Within r2SCAN meta-GGA, Bi2Co2Zr5 (Cmce, No. 64) is found to have an electron occupation of the 6p subshell per bismuth atom of 3.7 and an occupied Bi 6p band centre relative to E_F of -2.82 eV.

Within r²SCAN+rVV10, C12H12O6P2 (P2_1/c, No. 14) is found to have an electron occupation of the 2p subshell per oxygen atom of 5.0 and an oxygen 2p band centre (filled states only, valence band top at zero) of -3.97 eV.

C20H28Na2O26Zn (C2/m, No. 12) was studied in r²SCAN+rVV10, where its electron occupation of the 3d subshell per zinc atom equals 10, its zinc 3d band centre (filled states only, valence band top at zero) equals -3.18 eV, its electron occupation of the 1s subshell per hydrogen atom equals 0.4, its hydrogen 1s band centre (filled states only, valence band top at zero) equals -6.52 eV, its electron occupation of the 2p subshell per carbon atom equals 2.4 and its carbon 2p band centre (filled states only, valence band top at zero) equals -4.94 eV.

GaRh6Cr (P4/mmm, No. 123) was studied in r2SCAN meta-GGA, where its electron occupation of the 3d subshell per chromium atom equals 4.9, its occupied Cr 3d band centre relative to E_F equals -2.31 eV, its electron occupation of the 4d subshell per rhodium atom equals 8.2, its occupied Rh 4d band centre relative to E_F equals -2.88 eV, its electron occupation of the 4s subshell per gallium atom equals 1.2 and its occupied Ga 4s band centre relative to E_F equals -7.12 eV.

Y8Ge5Te (I-4) was studied in r2SCAN meta-GGA, where its electron occupation of the 4d subshell per yttrium atom equals 2.0, its occupied Y 4d band centre relative to E_F equals -2.43 eV, its electron occupation of the 4s subshell per germanium atom equals 1.4, its occupied Ge 4s band centre relative to E_F equals -8.44 eV, its electron occupation of the 4p subshell per germanium atom equals 3.2 and its occupied Ge 4p band centre relative to E_F equals -2.16 eV.

KLaPuCl6 (P-31c) was studied in r²SCAN+U, where its electron occupation of the 6d subshell per plutonium atom equals 1.0, its plutonium 6d band centre (filled states only, valence band top at zero) equals -5.80 eV, its electron occupation of the 5f subshell per plutonium atom equals 5.9, its plutonium 5f band centre (filled states only, valence band top at zero) equals -0.36 eV, its electron occupation of the 3p subshell per chlorine atom equals 5.4 and its chlorine 3p band centre (filled states only, valence band top at zero) equals -5.48 eV.

Within r²SCAN+U, FeCu3K2F12 (P1, No. 1) is found to have an electron occupation of the 2p subshell per fluorine atom of 5.7 and a fluorine 2p band centre (filled states only, valence band top at zero) of -2.98 eV.

NbCoIrAl (F-43m) was studied in r2SCAN meta-GGA, where its electron occupation of the 4d subshell per niobium atom equals 4.3, its occupied Nb 4d band centre relative to E_F equals -3.32 eV, its electron occupation of the 3d subshell per cobalt atom equals 7.8, its occupied Co 3d band centre relative to E_F equals -2.36 eV, its electron occupation of the 5d subshell per iridium atom equals 8.0 and its occupied Ir 5d band centre relative to E_F equals -3.74 eV.

AlPt3Ni12 (P4/mmm, No. 123) was studied in r2SCAN meta-GGA, where its electron occupation of the 3d subshell per nickel atom equals 8.8, its occupied Ni 3d band centre relative to E_F equals -2.18 eV, its electron occupation of the 5d subshell per platinum atom equals 9.1, its occupied Pt 5d band centre relative to E_F equals -4.01 eV, its electron occupation of the 3p subshell per aluminum atom equals 2.6 and its occupied Al 3p band centre relative to E_F equals -4.33 eV.

Within r2SCAN meta-GGA, PaK3Ge2O8 (P-3m1, No. 164) is found to have an electron occupation of the 3p subshell per potassium atom of 6.0, a potassium 3p band centre (filled states only, valence band top at zero) of -12.13 eV, an electron occupation of the 6d subshell per protactinium atom of 1.7, a protactinium 6d band centre (filled states only, valence band top at zero) of -3.75 eV, an electron occupation of the 5f subshell per protactinium atom of 1.5 and a protactinium 5f band centre (filled states only, valence band top at zero) of -2.82 eV.

Within r²SCAN+rVV10, AlSiS3 (P-31m, No. 162) is found to have an electron occupation of the 3p subshell per aluminum atom of 1.7, an electron occupation of the 3p subshell per silicon atom of 2.3, an electron occupation of the 3p subshell per sulfur atom of 4.6 and a sulfur 3p band centre (filled states only, valence band top at zero) of -2.92 eV.

Ti2YO5 (Pmmn, No. 59) was studied in r²SCAN+U, where its electron occupation of the 4d subshell per yttrium atom equals 1.1, its occupied Y 4d band centre relative to E_F equals -6.12 eV, its electron occupation of the 3d subshell per titanium atom equals 2.1, its occupied Ti 3d band centre relative to E_F equals -5.24 eV, its electron occupation of the 2p subshell per oxygen atom equals 4.9 and its occupied O 2p band centre relative to E_F equals -5.67 eV.